DFT results

Formula, Space group, System, Theory, Remark, Result
Zn3FeInO6, R3m, -, HSE06 hybrid DFT, -, electronic permittivity 4.10; refractive index 2.02; birefringence 0.001; reflectance below the gap 0.115; electronic polarisability 15.9 Å³ per formula unit
CaZrGeO5, P-1, "Li on Ca's site, in the growth that favours it most", r2SCAN with HSE06 band edges, further charges may be stable, formation energy with Fermi level at valence band top (charge +2) 0.60 eV; formation energy with Fermi level at valence band top (charge +1) 1.30 eV; formation energy with Fermi level at valence band top (charge 0) 1.82 eV; formation energy with Fermi level at valence band top (charge -1) 3.27 eV
Mo6PtGe, Pm-3, -, r2SCAN meta-GGA, -, shear modulus 120 GPa; Young's modulus 313 GPa; Poisson ratio 0.31; density 11.5 g/cm³; hydrostatic bulk modulus 269 GPa; universal anisotropy index 0.60
Ni12Pt2Si7, P-6, -, r2SCAN meta-GGA, -, mean interband ε2 from 800 to 2500 nm 25
Sc3TlC, Pm-3m, -, r2SCAN meta-GGA, -, reflectance (450 nm) 51 %; reflectance (550 nm) 47 %; reflectance (633 nm) 48 %; reflectance (650 nm) 47 %
TiMo2C2, C2/c, -, r2SCAN meta-GGA, -, interband ε2 (3 eV) 18; interband ε2 (5 eV) 11
Ba2HfOS3, Immm, -, SevenNet-0 (machine-learned potential), -, formation energy -2.3 eV per atom
PdPtNi8, P4/m, -, HSE06 hybrid DFT, doubtful: it relaxed to a cell whose proportions differ from the given one's by over 8%, density of states within about 0.4 eV of the Fermi level 0.394 states/eV per atom; spin polarisation near the Fermi level -42.98 %; largest spin moment on one atom 0.972 μB; energy of mixing from PtNi4 and PdNi4 in the I4/m structure -0.022 meV/atom